theta-Al2O3 in C2/m, oxygen self-interstitial (O(i)) by DD-RSH-CAM (remark: further charges may be stable) → emission bandwidth at room temperature for hole capture by a center of charge -1 1.12 eV
YRh5(0001) surface in P6/mmm, terminated by 3 Rh, with YRh2 beneath and, on the other side, YRh2-terminated, with 3 Rh beneath by DFT-r2SCAN → averaged surface energy E_surf 2.11 J/m^2, mean surface stress (f_xx + f_yy)/2 (tension positive) 1.9 N/m
BaLa2Te4 in I-42d, tellurium vacancy defect (Vac(Te)) by r2SCAN+rVV10, against HSE06's band edges → min(E_T − E_V, E_C − E_T) for the deepest defect level 0.53 eV
chalcopyrite Ga2AsP, carbon at the arsenic position (C(As)), at the allowed chemical potentials that minimize its formation energy by r2SCAN with HSE06 band edges → formation energy at the VBM for charge state 0 2.30 eV, formation energy at the VBM for charge state -1 2.34 eV
(SnO2)0.656(GeO2)0.269(In2O3)0.075 glass by r2SCAN+rVV10 (remark: a learned potential made the glass) → density d 6.25 g/cm^3
Mg2Si2AsP3 in C2, oxygen at the arsenic position (O(As)), at the allowed chemical potentials that minimize its formation energy by r2SCAN with HSE06 band edges → ΔH_f (E_F = E_VBM + E_g/2) 2.41 eV
La3AgSiS7 in P63, antisite sulfur on the silicon sublattice (S(Si)) by r2SCAN with HSE06 band edges → transition level ε(−/2−) measured from the VBM 1.81 eV, transition level ε(−/2−) measured down from the CBM 0.99 eV
Ho2(CO3)3 in I213 by DFT-r2SCAN → zz component of the C electric-field-gradient tensor in its principal axis system 2.95 ×10²¹ V/m², η_Q(C) 0.16
Tl2SiSe3 in P-1 by r2SCAN+rVV10 → energy offset between the first and second valence bands 0.02 eV
BaZn3F9 in P6/mmm by DFT-r2SCAN → Zn quadrupolar coupling constant C_Q (absolute value) 6.00 MHz, highest nuclear quadrupole resonance frequency of zinc 1.80 MHz
PaRuZn2 in P21/m, 99Ru Mössbauer spectrum by DFT-r2SCAN → Ru IS vs. Ru metal -0.16 mm/s, e²qQ for Ru 2.07 mm/s, zz component of the Ru electric-field-gradient tensor in its principal axis system 26.7 ×10²¹ V/m², η_Q(Ru) 0.22
YPt2ZnGa2 in P-3m1 by DFT-r2SCAN → zz component of the Ga electric-field-gradient tensor in its principal axis system 8.75 ×10²¹ V/m², η_Q(Ga) 0.00, Ga quadrupolar coupling constant C_Q (absolute value) 36.2 MHz, highest nuclear quadrupole resonance frequency of gallium 18.1 MHz
LaIrGe in Pnma by DFT-r2SCAN → mean Bader atomic volume of lanthanum 20.5 Å^3, mean Bader atomic volume of iridium 24.2 Å^3, mean Bader atomic volume of germanium 17.6 Å^3
Na2CuRhCl6 in R3 by PET-OMat-S+D3(BJ) (machine-learned potential) (remark: doubtful: it relaxed to a cell whose proportions differ from the given one's by over 8%) → lowest Γ-point phonon frequency excluding acoustic modes (imaginary reported as negative) 71.67 cm-1
TiTaCrIr in F-43m by DFT-r2SCAN → stiffness coefficient c11 451 GPa, stiffness coefficient c12 142 GPa, stiffness coefficient c44 85.8 GPa
Ba2SrIr3O12 in Cm by DFT-HSE06 → maximum absolute local magnetic moment on Ir (atomic-sphere integration) 0.55 μ_B, maximum absolute local magnetic moment on O (atomic-sphere integration) 0.42 μ_B